Calculated properties

Compound  Space group  System  Theory  Site-averaged isomer shift δ_IS (rel. to Ru metal) [mm/s]
tetragonal Nb₂CoRu₅B₂  P4/mbm, No. 127  99Ru Mössbauer parameters  r2SCAN  -0.13
orthorhombic Ti₄Ru₃Cu  Pmmm, No. 47  99Ru Mössbauer parameters  r2SCAN  0.09
rhombohedral Ru₃PtAl₄  R-3m, No. 166  99Ru Mössbauer parameters  r2SCAN  -0.46
V3MnRu4  Pmmm  99Ru Mössbauer spectrum  r2SCAN  0.02